1. CaCoS2O8 [C2/m]: hybrid DFT (HSE06) ρ_calc 3.197 g/cm^3, mean nearest-neighbor separation 1.588 Å, lattice parameter a 8.107 Å, b lattice parameter 5.238 Å, lattice parameter c 7.127 Å, conventional unit cell angle β 92.40 °
2. K4Pr2TeSe2S4 [P2, no. 3]: DFT (r2SCAN) ρ_calc 3.64 g/cm^3, energy above the convex hull of competing phases 24 meV atom⁻¹
3. Ti2Ir [Fd-3m, no. 227]: DFT (PBEsol) ρ_calc 9.942 g/cm^3, mean nearest-neighbor separation 2.576 Å, lattice parameter a 11.54 Å, mean Ir-site bond distance (CN = 6) 2.576 Å
4. ScCu4Ga2 [R-3m, no. 166]: DFT (r2SCAN) ρ_calc 7.23 g/cm^3
5. CaB2O4 [P21, no. 4]: DFT (r2SCAN) ρ_calc 3.32 g/cm^3, energy above the convex hull of competing phases 43 meV atom⁻¹, energy of cohesion 6.58 eV atom⁻¹; vs expt.: CaB2O4 (calciborite, Pccn): density = 2.87 g/cm³ (single crystal, X-ray density, X-ray diffraction)
6. Cu4Au5 [I4/mmm, no. 139]: DFT (r2SCAN) ρ_calc 15.26 g/cm^3, energy above the convex hull of competing phases 21 meV atom⁻¹, energy of cohesion 3.66 eV atom⁻¹, density of states at the Fermi level 0.28 per eV per atom
7. ZrIBr [Cm, no. 8]: DFT (r2SCAN) ρ_calc 5.58 g/cm^3, energy above the convex hull of competing phases 28 meV atom⁻¹, energy of cohesion 4.00 eV atom⁻¹
8. Li8IrO6 [R-3, no. 148]: DFT (r2SCAN) ρ_calc 4.57 g/cm^3